Calculated properties

## BiP$_2$S$_6$Tl [#4]
r2SCAN results
hole–LO-phonon Fröhlich coupling α$_h$: 3.89
polaron binding energy E$_p$ (holes): 73 meV
average LO phonon energy: 18 meV

## MgFeRu$_2$C (magnesium iron ruthenium carbide) [#123]
r2SCAN results
volume: 12.6 Å3/atom

## Sr$_3$MgBr$_8$ (strontium magnesium bromide) [#21]
r2SCAN+rVV10 results
splitting of the top two valence bands: 0.03 eV

## BrCl$_2$Ni [#2]
r2SCAN+U+rVV10 results
effective mass of holes within the layers: 2.1 m_0
DOS effective mass m*$_{DOS}$ (holes): 4.2 m_0
VB effective density of states at 300 K: 2.2e+20 cm⁻³
energy separation to the next valence band of the same spin: 0.52 eV
magnitude of the VBM offset between spin channels: 0.00 eV

## BiGa$_2$Rh$_4$SbTa$_4$ [#82]
PBEsol results
remark: without LO-TO splitting
maximum zone-center phonon frequency (no LO-TO splitting): 242 1/cm

## Ca$_2$Cu$_2$GaLaO$_7$ [#46]
r2SCAN results
critical temperature for antiferromagnetic order: 209 K
magnetic transition temperature (MFA): 368 K
Curie–Weiss temperature: -305 K

## Ca-Pd-Ag compound Ca$_2$PdAg [#11]
r2SCAN results
elastic stiffness C44: 27.7 GPa
elastic stiffness C55: 17.6 GPa
elastic stiffness C66: 27.9 GPa
elastic stiffness C15: 5.1 GPa
elastic stiffness C25: -0.1 GPa
elastic stiffness C35: 1.2 GPa

## Hg$_2$CdZnS$_4$ (mercury cadmium zinc sulfide) [#121]
derived from a search for surface states (r2SCAN+rVV10) results
surface band gap as a percentage of the bulk gap at the semi-local level: 100 %

## CaMg$_3$N$_4$Si [#88], lithium atom occupying a magnesium lattice site, site 16f at 0.02 0.09 0.06
r2SCAN with HSE06 band edges results
remark: further charges may be stable
free-to-bound emission linewidth at 300 K (electron capture in charge state 0): 0.52 eV

## KNaGdNbO5 [P4/nmm], (101) surface, ending in half a plane of Na over 2 O, from the bulk band edges
HSE06 results
E$_{vac}$ − E$_{CBM}$: 0.23 eV

## Co-Ni compound CoNi$_5$ [#12]
MEAM (force field) results
volume: 11.0 Å3/atom

## Co2AgPd [P21/m], on the lattice of Co2NiPd
r2SCAN results
net spin moment: 0.98 Bohr magnetons per atom